ordered Hf0.5Zr0.5O2 (space group Pc, #7), substitutional silicon impurity at the hafnium site paired with an oxygen self-interstitial (Si_Hf–O_i), an ordered alloy by HSE -> metastable (2+/+) charge transition level above the VBM 1.29 eV, metastable (2+/+) charge transition level below the CBM 4.30 eV, metastable (+/0) charge transition level above the VBM 1.22 eV, metastable (+/0) charge transition level below the CBM 4.36 eV, metastable (0/−) charge transition level above the VBM 2.95 eV, metastable (0/−) charge transition level below the CBM 2.64 eV